Calculated properties

Formula & Space group & Case & Functional & Result \\
\hline
(001) AuSbS$_{2}$ surface & P-1, #2 & t$_{film}$ = 11.9 Å & HSE06 hybrid DFT & CBM depth below vacuum 4.22 eV \\
CuNi$_{2}$Mn & I-4m2, #119 & - & r2SCAN meta-GGA & magnetization 0.068 T; Fermi-level spin polarization -39 % \\